compound; symmetry; theory; result
chalcopyrite copper indium diselenide; I4̄2d, no. 122; SevenNet-l3i5 (machine-learned potential); "cell volume 406.3 Å³; number of atoms in the cell 16; volume per atom 25.39 Å³"
rock-salt magnesium telluride; -; MACE-MPA-0 (machine-learned potential); cell volume (Z = 4) 214.7 Å³
LaThRu₆B₄; P6/mmm, no. 191; r²SCAN; "volume of the conventional unit cell (12 atoms) 162.3 Å³; volume per atom 13.53 Å³"
europium(II) selenide (EuSe); Fm3̄m, no. 225; GGA-PBEsol; unit cell volume (8 atoms) 211.8 Å³
lead(II) telluride (PbTe); Pm3̄m, no. 221; GGA-PBE; "unit-cell volume (2 atoms) 63.73 Å³; volume per atom 31.87 Å³"
LiAgInTaTe₄; P222, no. 16; PET-OMAD-S (machine-learned potential); "volume of the conventional unit cell 244.5 Å³; number of formula units Z 1"
cubic lithium bismuthide; -; r²SCAN; cell volume (16 atoms) 298.4 Å³
HfSnSSe3; P3m1; HSE06+D3; "cell volume (6 atoms) 151.2 Å³; volume per atom 25.20 Å³"
Ag₃V₅O₁₄; P31m, no. 157; r²SCAN; "conventional cell volume 297.4 Å³; number of formula units Z 1"
KC8; R3m; r²SCAN+rVV10; unit-cell volume (hexagonal axes, 27 atoms) 339.1 Å³
BiSb₃Te₆; Pm, no. 6; PBE+D3(BJ); volume of the conventional unit cell (Z = 1) 321.0 Å³
Rb2MgI4; I4/mmm; HSEsol; "cell volume V 594.7 Å³; number of atoms in the cell 14"
Th₂GaH₄; I4/mcm, no. 140; MACE-MPA-0 (machine-learned potential); "unit cell volume 375.8 Å³; number of atoms in the cell 28"
Lu12CoTa3O28; P1; r²SCAN; volume of the conventional unit cell (44 atoms) 548.2 Å³
Ti₃NbMoC₅; R3m, no. 160; r²SCAN; "volume of the conventional unit cell (hexagonal axes, 30 atoms) 311.4 Å³; volume per atom 10.38 Å³"
Sr₂STe; P4/nmm, no. 129; PET-OMAD-S (machine-learned potential); unit-cell volume (8 atoms) 282.6 Å³